## K₂Mo₃As₃ [P6̄m2]
PBEsol, quasi-harmonic to first order, at constant pressure, with the electrons' part, if any results
C_p at 300 K (PBEsol): 196.0 J/(mol K)

## Mg₂NCl [R3̄m]
PBEsol, quasi-harmonic to first order, at constant pressure, with the electrons' part, if any results
C_p at 300 K (PBEsol): 84.8 J/(mol K)

## Er₂NiGa₃ [Cm]
PBEsol, quasi-harmonic to first order, at constant pressure, with the electrons' part, if any results
C_p at 300 K (PBEsol): 148.8 J/(mol K)

## wurtzite AlP [P63mc]
PBEsol, quasi-harmonic to first order, at constant pressure results
C_p at 300 K (PBEsol): 41.4 J/(mol K)
observed: AlP (F-43m): heat capacity = 10 cal/(mol K) (298 K)

## MgPtO₃ [R3̄]
PBEsol, quasi-harmonic to first order, at constant pressure results
C_p at 300 K (PBEsol): 92.5 J/(mol K)

## PrRuC₂ [Amm2]
PBEsol, quasi-harmonic to first order, at constant pressure, with the electrons' part, if any results
C_p at 300 K (PBEsol): 79.6 J/(mol K)

## Ga₂Al₇ [Cmmm]
PBEsol, quasi-harmonic to first order, at constant pressure, with the electrons' part, if any results
C_p at 300 K (PBEsol): 220.5 J/(mol K)

## LuNiCu4 [F-43m]
PBEsol, quasi-harmonic to first order, at constant pressure, with the electrons' part, if any results
C_p at 300 K (PBEsol): 149.4 J/(mol K)

## BaPd₂Cd₄ [P4₂/mnm]
PBEsol, quasi-harmonic to first order, at constant pressure, with the electrons' part, if any results
C_p at 300 K (PBEsol): 177.1 J/(mol K)

## Dy₂Cu₂As [P6₃/mmc]
PBEsol, quasi-harmonic to first order, at constant pressure, with the electrons' part, if any results
C_p at 300 K (PBEsol): 123.5 J/(mol K)

## DyRhBi [F-43m]
PBEsol, quasi-harmonic to first order, at constant pressure, with the electrons' part, if any results
C_p at 300 K (PBEsol): 76.8 J/(mol K)

## ZrSi [Fm3̄m]
PBEsol, quasi-harmonic to first order, at constant pressure results
C_p at 300 K (PBEsol): 44.6 J/(mol K)

## skutterudite-type NiP₃
PBEsol, quasi-harmonic to first order, at constant pressure, with the electrons' part, if any results
C_p at 300 K (PBEsol): 86.4 J/(mol K)

## Y₂ScC₄S [Imm2]
PBEsol, quasi-harmonic to first order, at constant pressure results
C_p at 300 K (PBEsol): 160.8 J/(mol K)

## Tm₃ScNi₈Sn₄ [Pm3̄m]
PBEsol, quasi-harmonic to first order, at constant pressure, with the electrons' part, if any results
C_p at 300 K (PBEsol): 406 J/(mol K)

## ScNbGaC [P6̄m2]
PBEsol, quasi-harmonic to first order, at constant pressure results
C_p at 300 K (PBEsol): 84.4 J/(mol K)

## RhAs [Pnma]
PBEsol, quasi-harmonic to first order, at constant pressure results
C_p at 300 K (PBEsol): 48.8 J/(mol K)

## ReB₆ [P6̄m2]
PBEsol, quasi-harmonic to first order, at constant pressure results
C_p at 300 K (PBEsol): 103.6 J/(mol K)

## LaTcPO [P4/nmm]
PBEsol, quasi-harmonic to first order, at constant pressure results
C_p at 300 K (PBEsol): 89.2 J/(mol K)

## TbTa₄C₅ [R3̄m]
PBEsol, quasi-harmonic to first order, at constant pressure, with the electrons' part, if any results
C_p at 300 K (PBEsol): 190 J/(mol K)

## LiW2O6 [Immm]
PBEsol, quasi-harmonic to first order, at constant pressure, with the electrons' part, if any results
C_p at 300 K (PBEsol): 175.5 J/(mol K)

## La₃Th₅ [Im3̄m]
PBEsol, quasi-harmonic to first order, at constant pressure, with the electrons' part, if any results
C_p at 300 K (PBEsol): 208.0 J/(mol K)

## CuZn₃ [Cmcm]
PBEsol, quasi-harmonic to first order, at constant pressure results
C_p at 300 K (PBEsol): 100.8 J/(mol K)

## KPd₂Si₂ [I4/mmm]
PBEsol, quasi-harmonic to first order, at constant pressure, with the electrons' part, if any results
C_p at 300 K (PBEsol): 121.0 J/(mol K)